First-principles data

[r2SCAN meta-GGA] B₂PAs (space group I-42d, #122): volume of the unit cell (Z = 4) = 202.0 Å³, volume per atom = 12.63 Å³
[r2SCAN meta-GGA] Ti₂Sn₃ (space group Cmce, #64): conventional cell volume (40 atoms) = 837.6 Å³
[r2SCAN meta-GGA] Mn₃Pd₄Pt (space group Cmmm, #65): unit cell volume (16 atoms) = 237.8 Å³
[r2SCAN meta-GGA] ordered Hf₀.₅Ti₀.₅O₂ (space group C2/m, #12): volume of the conventional unit cell (24 atoms) = 304.3 Å³
[HSE06 hybrid DFT] LuInO₃ (space group P6₃cm, #185): cell volume V (30 atoms) = 406.8 Å³
[r2SCAN meta-GGA] Al₄N₃P (space group Pm, #6): unit cell volume (Z = 1) = 99.58 Å³
[r2SCAN meta-GGA] CuF2 (space group Pna21): unit cell volume (Z = 4) = 135.7 Å³
[DFT-LDA] Ba₂AuSb (space group P4/mmm, #123): cell volume (4 atoms) = 129.9 Å³
[MACE-MPA-0 (machine-learned potential)] Al₂O₂Se (space group I4/mmm, #139): cell volume (Z = 2) = 124.5 Å³
[SevenNet-0 (machine-learned potential)] TaRhRu₂ (space group P4/mmm, #123): unit cell volume (Z = 1) = 59.49 Å³
[HSE06 hybrid DFT] ZnGa₂GeN₄ (space group Pmn2₁, #31): cell volume V (16 atoms) = 181.8 Å³, volume per atom = 11.36 Å³
[r2SCAN meta-GGA] PtAuNi₂Si₂ (space group P3m1, #156): cell volume V = 83.87 Å³, number of atoms in the cell = 6
[r2SCAN meta-GGA] Mg₃ZnSnSiO₈ (space group R3m, #160): unit cell volume (hexagonal axes) = 438.7 Å³, number of formula units Z = 3, volume per atom = 10.45 Å³
[PET-OMat-S (machine-learned potential)] TaTiSi (space group P3₂12, #153): conventional cell volume = 144.3 Å³, number of atoms in the cell = 9, volume per atom = 16.04 Å³
[DFT (PBEsol)] Zn2SnGeN4 (space group Pc): volume of the conventional unit cell (16 atoms) = 197.1 Å³, volume per atom = 12.32 Å³
[r2SCAN meta-GGA] AgBi₂ScS₅ (space group Cmc2₁, #36): cell volume (36 atoms) = 857.9 Å³, volume per atom = 23.83 Å³